Computed values

cubic Y$_{2}$O$_{3}$ (space group #206), Hf-Si pair (Hf$_{Y}$–Si$_{Y}$) by hybrid DFT (HSE06) (remark: some electrons of Si_Y(-2) may be the host's own) → pairing energy for Fermi energy at the conduction band edge (positive means attraction) 0.47 eV
CuNiCr$_{2}$O$_{8}$ (space group #12) by r2SCAN+U shifted to the HSE06 gap → refractive index in the long-wavelength limit 2.27, ε$_{∞}$ 5.17, RI at 589 nm 2.39, long-wavelength Δn 0.087, 589 nm birefringence 0.112, photon energy at which the direct absorption coefficient reaches 1 μm⁻¹ 2.79 eV